DFT results

Calculations on LaAc3Fe4O12 (space group P42/nmc) with r²SCAN linear response, mean field yield a linear-response MFA antiferromagnetic transition temperature T_N of 940 K.
Calculations on CaFe2S4 (space group P21/c) (transition: Néel) with r²SCAN linear response, mean field yield a linear-response MFA antiferromagnetic transition temperature T_N of 1705 K.
With r²SCAN linear response, mean field, we obtain for Sr2GeTcO6 (space group P4/mmm, no. 123) a linear-response MFA antiferromagnetic transition temperature T_N of 1279 K.
Calculations on MnNaAs (space group P4/nmm, no. 129) (transition: Néel) with PBE linear response, mean field yield a linear-response MFA antiferromagnetic transition temperature T_N of 1265 K.
Calculations on MgCuO2 (space group Pmma, no. 51) with r²SCAN linear response, mean field yield a linear-response MFA antiferromagnetic transition temperature T_N of 410 K.